Q: What does Boltzmann equation in r2SCAN+rVV10 give for CuGeAsTe (I2₁2₁2₁, orthorhombic) (temperature: 300)?
A: The mean relative phonon linewidth at 300 K (dispersion-corrected r2SCAN) is 1.1 % and the ratio of coherence conductivity κ_c to total lattice thermal conductivity κ_L at 300 K (BTE with the r2SCAN functional) is 1.00 %.